WRh2O6 (space group P4_2/mnm) / r2SCAN + spin-orbit coupling (remark: The undoped crystal's own electrons and holes change the coefficient by 10 μV/K or more up to 10²⁰ per cm³ at 300 K, up to 10²¹ at 600 K and up to 10²¹ at 900 K, and the second set's often at heavier doping and lower temperature too. Those values, of which some even have their sign reversed, hang on the gap, and on giving electrons and holes the same relaxation time. r2SCAN usually makes a gap too narrow. HSE06 gives these bands a gap of 1.21 eV) / undoped electrical conductivity over relaxation time along the a axis at 300 K 1.4 ×10¹⁸ per Ω m s / undoped electrical conductivity over relaxation time along the a axis at 600 K 4.7 ×10¹⁸ per Ω m s / undoped electrical conductivity over relaxation time along the a axis at 900 K 9.5 ×10¹⁸ per Ω m s / σ_c/τ (undoped, 300 K) 1.4 ×10¹⁸ per Ω m s / σ_c/τ (undoped, 600 K) 5.0 ×10¹⁸ per Ω m s / σ_c/τ (undoped, 900 K) 9.1 ×10¹⁸ per Ω m s
Ta2FeBa3O9 (space group P-3m1), neutral antisite Fe on the Ta sublattice, 30-atom supercell, elemental reference states / r2SCAN+rVV10 (remark: doubtful: it includes the strain energy of another functional's geometry) / E_f 4.79 eV
C6H8Cl2N2Ni (space group P2/c), under 4.5 GPa / B3LYP / calculated band gap 3.60 eV
ordered ZnGe0.5Si0.5As2 (space group I-42m), electrons / r2SCAN + spin-orbit coupling (remark: The undoped crystal's own electrons and holes change the coefficient by 10 μV/K or more up to 10¹⁹ per cm³ at 300 K, up to 10¹⁹ at 600 K and up to 10²⁰ at 900 K, and the second set's often at heavier doping and lower temperature too. Those values hang on the overlap, and on giving electrons and holes the same relaxation time. r2SCAN can close a real gap. HSE06 gives these bands a gap of 0.35 eV) / S (300 K, doping 1e+18 cm⁻³) -62 μV K⁻¹ / S (300 K, doping 1e+19 cm⁻³) -116 μV K⁻¹ / S (300 K, doping 1e+20 cm⁻³) -46 μV K⁻¹